Simulation summary

| Compound | Symmetry | Theory | Result |
|---|---|---|---|
| tetragonal SrCuIn$_3$ | I4mm, tetragonal | PBEsol | volume of the unit cell (Z = 2) 241.6 Å³ |
| GeNbSbO5 | P21/c | r²SCAN+rVV10 | unit cell volume 449.0 Å³; number of atoms in the cell 32 |
| tetragonal Cu$_2$CaSiSe$_4$ | I$\bar{4}$2m, tetragonal | optB88-vdW | conventional cell volume 377.2 Å³; number of atoms in the cell 16 |
| orthorhombic Hf$_2$Ga$_2$Sn | Fdd2, orthorhombic | r²SCAN | unit-cell volume 753.6 Å³; number of formula units Z 8 |
| monoclinic CuInSn$_2$SiN$_4$ | P2$_1$/c, monoclinic | r²SCAN+rVV10 | cell volume V 529.9 Å³; number of atoms in the cell 36 |
| hexagonal Ti$_6$BP$_2$ | P$\bar{6}$2m, hexagonal | PBEsol | cell volume V (Z = 1) 122.6 Å³ |
| WC-type zirconium monotelluride | - | PET-OMat-S (machine-learned potential) | cell volume V (Z = 1) 48.47 Å³ |
| trigonal Pb$_4$Ge$_2$SeTe$_5$ | P3m1, trigonal | PBEsol | unit-cell volume 359.4 Å³; number of atoms in the cell 12 |
| MgAl2SiN4 | Pmn21 | r²SCAN | volume of the unit cell (Z = 2) 168.0 Å³ |
| Sc6SnSiO2 | Fm-3m | LDA | unit cell volume (40 atoms) 633.2 Å³; volume per atom 15.83 Å³ |
| monoclinic Si$_6$GeC$_3$Sn$_2$ | Cm, monoclinic | rev-vdW-DF2 | unit cell volume (24 atoms) 427.2 Å³; volume per atom 17.80 Å³ |
| LaIn3 | P63/mmc | PBE | cell volume V (8 atoms) 220.2 Å³ |